First-principles data

compound & symmetry & case & method & electronic heat capacity coefficient γ [mJ/(mol K²)] & lab value \\
\hline
AlWNbTi & P4mm & (110)-oriented surface, film 4.6 angstroms in thickness & PBEsol+DMFT & 10.880 & - \\
Zn$_{5}$Ti & Cmmm & - & PBEsol+DMFT & 7.638 & - \\
MoSiO$_{2}$ & P3m1 & external pressure of 2 GPa & PBEsol+DMFT & 3.228 & - \\
MoZr$_{7}$ & P4/mmm & - & PBEsol+DMFT & 29.072 & - \\
FeIr2Co & Pmmn & -1% biaxial strain in the (001) plane & PBEsol+DMFT & 30.432 & - \\
Al$_{2}$AgNi & Imm2 & - & PBEsol+DMFT & 3.736 & - \\
Pt$_{2}$Nb$_{3}$Ti$_{3}$ & R32 & - & PBEsol+DMFT & 12.176 & - \\
AlCuNiTa & F$\bar{4}$3m & - & PBEsol+DMFT & 4.456 & - \\
AgCo$_{2}$ & P$\bar{3}$m1 & - & PBEsol+DMFT & 47.58 & - \\
TiVSe$_{3}$Te & Pm & - & PBEsol+DMFT & 26.172 & - \\
GaZn$_{3}$Ni$_{3}$ & R$\bar{3}$m & - & PBEsol+DMFT & 6.167 & - \\
ZrTiSb & I4mm & - & PBEsol+DMFT & 9.204 & - \\
TiN & I4/mmm & - & PBEsol+DMFT & 2.348 & TiN (B1, Fm-3m): Sommerfeld coefficient 3.3 mJ/(mol K²) (low-temperature specific heat) \\
NiCo$_{4}$ & C2/m & - & PBEsol+DMFT & 65.90 & - \\
MnGa2Al6 & P-62m & - & PBEsol+DMFT & 6.678 & - \\
1T-PdSe$_{2}$ & - & uniaxial [0001] strain of +2% & PBEsol+DMFT & 3.075 & - \\
GaNi$_{2}$Sb & P$\bar{6}$m2 & lattice fixed to that of Ni$_{2}$SnSb & PBEsol+DMFT & 7.216 & - \\
quadruple perovskite V$_{4}$AgCu$_{3}$O$_{12}$ & - & - & PBEsol+DMFT & 106.34 & - \\
RuTiZrPb$_{3}$O$_{9}$ & Amm2 & +1.2% isotropic strain within the (100) plane & PBEsol+DMFT & 29.87 & - \\
Cu$_{2}$AlCo$_{3}$ & Amm2 & - & PBEsol+DMFT & 71.22 & - \\
Au$_{2}$Ti & I4/mmm & uniaxial strain ∥ [100]: +2.4%, transverse dimensions constant & PBEsol+DMFT & 8.172 & - \\
V2CO & P63/mmc & +1.2% shear strain between [0001] and [1-100] & PBEsol+DMFT & 6.084 & - \\
IrNi2Ge2Si & P4mm & - & PBEsol+DMFT & 7.314 & - \\
GaFe$_{2}$Ta & Fm$\bar{3}$m & - & PBEsol+DMFT & 0.800 & - \\
AlCu$_{2}$Co$_{2}$Ni & Imm2 & - & PBEsol+DMFT & 54.954 & - \\
NiPt$_{4}$Co$_{4}$ & I4/mmm & (100)-oriented surface, film 7.9 angstroms in thickness & PBEsol+DMFT & 190.35 & - \\
CoRuSc$_{4}$ & P4/mmm & - & PBEsol+DMFT & 17.286 & - \\
Ni$_{3}$Cd$_{2}$Si & R$\bar{3}$m & - & PBEsol+DMFT & 4.848 & - \\
β-Nb$_{2}$N & - & - & PBEsol+DMFT & 2.940 & - \\
CuRh$_{2}$Mg$_{3}$ & P4/mmm & - & PBEsol+DMFT & 4.800 & - \\
Ni$_{4}$Co$_{4}$Ti & I4/mmm & - & PBEsol+DMFT & 113.49 & - \\
Rh$_{4}$Sc & I4/m & - & PBEsol+DMFT & 15.900 & - \\